Computed values

Sr3RuO5 in P63/mmc / r²SCAN / unit-cell volume (18 atoms) 289.4 Å³ / volume per atom 16.08 Å³
NiCu₃Ag₂ intermetallic in #164 / EAM (force field) / cell volume 83.58 Å³ / number of atoms in the cell 6
BiPO₄ in #141 / r²SCAN / volume of the conventional unit cell 313.9 Å³ / number of formula units Z 4
TaMnGe (tantalum manganese germanide) in #189 / r²SCAN / conventional cell volume 134.8 Å³ / number of atoms in the cell 9 / volume per atom 14.98 Å³
Ti₃Ru₂PtFe₃Al₃ in #44 / HSE / volume of the unit cell (Z = 2) 313.9 Å³
CaAu5Si2 in Immm / MACE-MPA-0 (machine-learned potential) / cell volume (Z = 2) 312.2 Å³
FeCoB₂ (iron cobalt boride) in #38 / PET-OMat-S (machine-learned potential) / unit cell volume 62.84 Å³ / number of formula units Z 2
AlPO4 in I-4 / GGA-PBEsol / unit cell volume (Z = 2) 187.1 Å³
Ti₃Sn intermetallic in #139 / r2SCAN+D3(BJ) / cell volume V (8 atoms) 140.7 Å³ / volume per atom 17.58 Å³
Sr₂MnTeO₆ in #148 / r2SCAN+U / volume of the conventional unit cell (hexagonal axes, Z = 3) 390.9 Å³
In in Im-3m / GGA-PBE / unit cell volume 55.95 Å³ / number of atoms in the cell 2
YO₂ (yttrium oxide) in #12 / GGA-PBEsol / unit-cell volume 151.6 Å³ / number of formula units Z 4
CdSiP₂ in #122 / r²SCAN / volume of the conventional unit cell 339.9 Å³ / number of formula units Z 4
RbGa(NH₂)₄ in #85 / r2SCAN+rVV10 / unit cell volume (28 atoms) 261.5 Å³ / volume per atom 9.340 Å³
xenotime-type ScPO₄ / PET-OMAD-S (machine-learned potential) / cell volume 251.2 Å³ / number of formula units Z 4
3C-SiC in F-43m / GFN1-xTB (tight binding) / cell volume 90.17 Å³ / number of atoms in the cell 8
LiHg₁₀MoSe₄S₈ in #1 / r2SCAN+rVV10 / unit cell volume 625.2 Å³ / number of formula units Z 1 / volume per atom 26.05 Å³
ordered HgSe₀.₇₅Te₀.₂₅ in #166 / PET-MAD-S 1.6 (machine-learned potential) / unit-cell volume (hexagonal axes, 24 atoms) 600.0 Å³ / volume per atom 25.00 Å³
CrF₃ (chromium fluoride) in #167 / r2SCAN+rVV10 / volume of the conventional unit cell (hexagonal axes, Z = 6) 270.7 Å³
ScPtZn intermetallic in #63 / r2SCAN+rVV10 / unit cell volume 202.9 Å³ / number of atoms in the cell 12
Cd3ZnS2Te2 in R3m / optB88-vdW / unit-cell volume (hexagonal axes) 709.1 Å³ / number of formula units Z 3
MnIr₄CuAl₂ intermetallic in #123 / GAM / conventional cell volume 109.3 Å³ / number of atoms in the cell 8
cubic perovskite KMnF₃ / PBE+D3 / conventional cell volume (5 atoms) 75.45 Å³ / volume per atom 15.09 Å³
Pb₂ZnO₃ (lead zinc oxide) in #164 / r²SCAN / volume of the unit cell 88.36 Å³ / number of formula units Z 1